First-principles data

Task: estimate the r2SCAN+rVV10 result for amorphous silicon calcium boron oxynitride (Si0.86Ca0.08B0.06O1.046N0.563) (remark: a learned potential made the glass).
Answer: speed of sound (longitudinal) 7.24 km s⁻¹ and shear wave speed 4.22 km s⁻¹

Q: What does r2SCAN+D4 give for Ge?
A: The longitudinal sound speed cl is 5.26 km s⁻¹, the shear-wave speed is 3.24 km s⁻¹ and the Debye temperature is 374 K.
In the lab, it shows a longitudinal speed of sound of 5400 m/s, a transverse speed of sound of 3.2 km/s (cubic) and a Debye temperature of 375 K (single crystal, from elastic constants, measured elastic constants).